Simulation summary

When B11 TiAg is calculated with HSEsol, the unit cell volume is 66.64 Å³ and the number of formula units Z is 2. When Al$_2$WO$_6$ [P$\bar{3}$1m, #162] is calculated with r2SCAN+rVV10, the unit cell volume is 83.25 Å³, the number of formula units Z is 1 and the volume per atom is 9.250 Å³. When Au5In [P-62m] is calculated with SevenNet-l3i5 (machine-learned potential), the unit cell volume is 113.0 Å³ and the number of atoms in the cell is 6. We ran AM05 on SrOs$_2$O$_6$ [P$\bar{3}$1m, #162] and found that its unit cell volume is 125.3 Å³ and its number of formula units Z is 1. When CsAu$_3$S$_2$ [P$\bar{3}$m1, #164] is calculated with PET-OMAD-S (machine-learned potential), the unit cell volume is 172.3 Å³ and the number of formula units Z is 1. We ran PET-MAD-S 1.6 (machine-learned potential) on Al$_3$As$_2$Sb [P3m1, #156] and found that its unit cell volume (6 atoms) is 150.2 Å³ and its volume per atom is 25.03 Å³. When ZrSi2C3 [Imm2] is calculated with r2SCAN meta-GGA, the unit cell volume is 145.6 Å³ and the number of formula units Z is 2. We ran Stillinger-Weber (force field) on Hg2ZnCd3S2Se4 [P1] and found that its unit cell volume is 311.6 Å³ and its number of atoms in the cell is 12. When Ag$_2$PtBr$_5$ [P$\bar{1}$, #2] is calculated with r2SCAN+rVV10, the unit cell volume (Z = 2) is 418.9 Å³. We ran r2SCAN meta-GGA on W$_2$ReB [Pnma, #62] and found that its unit cell volume (Z = 4) is 208.0 Å³ and its volume per atom is 13.00 Å³. We ran r2SCAN meta-GGA on Ta$_2$S$_5$ [Cmmm, #65] and found that its unit cell volume (14 atoms) is 344.4 Å³ and its volume per atom is 24.60 Å³. When NiAg8 [I4/mmm] is calculated with PET-OMat-S (machine-learned potential), the unit cell volume (Z = 2) is 305.8 Å³. When Sr [Fm$\bar{3}$m, #225] is calculated with r2SCAN meta-GGA, the unit cell volume is 227.2 Å³, the number of atoms in the cell is 4 and the volume per atom is 56.81 Å³. When ScRhB [P2/m, #10] is calculated with r2SCAN meta-GGA, the unit cell volume (18 atoms) is 233.6 Å³. We ran r2SCAN meta-GGA on BaHf4(PO4)6 [R-3] and found that its unit cell volume (hexagonal axes) is 1547 Å³ and its number of formula units Z is 3. We ran DFT (PBE) on TaWMoP$_3$ [Amm2, #38] and found that its unit cell volume (12 atoms) is 181.3 Å³.